Calculated properties

Task: estimate the r2SCAN meta-GGA result for Cr_i diffusion in β-trisilicon tetranitride (P63/m) (q = +2, unpaired electrons: 4).
Answer: ΔEm ([0 0 1] direction) 0.34 eV

Q: What does r2SCAN meta-GGA give for F_i diffusion in rock salt titanium(IV) carbide (Fm-3m)?
A: The migration barrier for 3D percolation is 4.70 eV.

Q: What does HSE06 on a learned potential's paths give for Cs migration by the vacancy mechanism in Cs10PdP4S16 (P42/mmc) (charge: 1, path: the easiest)?
A: The migration barrier Em is 0.54 eV.

Task: estimate the CCSD(T) embedded in RPA+ result for Zn_i diffusion in α-quartz silicon(IV) oxide (q = +2) (remark: this method missed its lab check).
Answer: barrier height for migration in the [0 0 1] direction 0.12 eV

Q: What does r2SCAN meta-GGA give for Al migration by the interstitial mechanism in SnO (P4/nmm) (tetragonal, charge +1) (remark: r2SCAN's barrier changed by +0.39 eV from the smaller supercell to the larger, so it may not be converged in the cell's size)?
A: The ΔEm for migration in the (0 0 1) plane is 1.90 eV.

Task: estimate the HSE06 hybrid DFT result for Ti_i diffusion in wurtzite zinc monoxide (P63mc) (q = +4) (remark: In r2SCAN a form with the displaced host atom further from the guest, or the host further rearranged, lies up to 0.5 eV below the lowest compact form).
Answer: ΔEm for migration in the (0 0 1) plane 1.39 eV

Q: What does HSE06 hybrid DFT give for diffusion of the Cl_Se-V_Se complex in zinc blende ZnSe (F-43m) (q = +3) (remark: The guest and the vacancy have formal charges of one sign, so they may repel, and be kept together only by the definition)?
A: The migration barrier for 3D percolation is 1.43 eV and the maximum E_saddle among steps that move the dopant is 0.63 eV.

Q: What does HSE06 hybrid DFT give for Sb migration by the interstitial mechanism in ZnTe (F-43m) (zinc-blende, charge +1)?
A: The migration barrier for 3D percolation is 0.70 eV.

Task: estimate the HSE06 on a learned potential's paths result for Rb_i diffusion in ThRbSe2F (P21/m) (ion charge: 1, path: the easiest).
Answer: migration barrier Em 0.18 eV

Q: What does HSE06 hybrid DFT give for Be_i diffusion in orthorhombic disilicon dinitride oxide (Cmc21) (q = +2)?
A: The ΔEm ([0 0 1] direction) is 1.13 eV.

Q: What does r2SCAN meta-GGA give for Co_i diffusion in fluorite-type calcium difluoride (Fm-3m) (q = +1, unpaired electrons: 2)?
A: The migration barrier for 3D percolation is 1.79 eV.

Task: estimate the r2SCAN meta-GGA result for Hf_i diffusion in zinc blende ZnS (q = +2) (remark: this method missed its lab check).
Answer: migration energy Em for 3D transport 0.76 eV

Task: estimate the RPA+ on r²SCAN's orbitals result for Ni migration by the interstitial mechanism in Ga2O3 (β-phase, charge +1, unpaired electrons: 1) (remark: this method missed its lab check).
Answer: barrier height for migration in the [0 1 0] direction 0.07 eV

Task: estimate the r2SCAN meta-GGA result for Al_i diffusion in ordered zinc blende SiGe (F-43m) (q = +1) (remark: At the highest saddle the closed shell isn't the lowest electronic state; If the spin changes on the way, to 2 unpaired electrons, the barrier in r2SCAN could be as low as 1.22 eV).
Answer: migration barrier for 3D percolation 1.32 eV

Q: What does HSE06 hybrid DFT give for Cl_i diffusion in wurtzite beryllium monoxide (q = +1) (remark: this method missed its lab check)?
A: The ΔEm for migration in the (0 0 1) plane is 2.06 eV.

Task: estimate the RPA+ on HSE06's orbitals result for Si migration by the interstitial mechanism in AlN (wurtzite, charge +4) (remark: r2SCAN's barrier changed by +0.40 eV from the smaller supercell to the larger, so it may not be converged in the cell's size; r2SCAN's value in the smaller cell, where this and the later corrections are taken, differs from the larger cell's by 0.41 eV; this method missed its lab check).
Answer: ΔEm for migration in the (0 0 1) plane 3.03 eV